First-principles data

Zn2RhY3 (space group Cmmm)
functional: DFT-r2SCAN
shear modulus: 36.1 GPa
Young's modulus: 93.8 GPa
Poisson ratio: 0.30
density: 6.40 g/cm³
hydrostatic bulk modulus: 78.2 GPa
universal anisotropy index: 0.04

As5Te7I (space group Cm)
functional: r²SCAN+rVV10
shear modulus: 16.1 GPa
Young's modulus: 39.0 GPa
Poisson ratio: 0.21
density: 5.86 g/cm³
hydrostatic bulk modulus: 19.8 GPa
universal anisotropy index: 1.6

VY3O6 (space group R-3)
functional: r²SCAN+U
shear modulus: 26 GPa
Young's modulus: 73 GPa

Mn2CoMg2LiO8 (space group P43212)
functional: r²SCAN+U
shear modulus: 70 GPa
Young's modulus: 184 GPa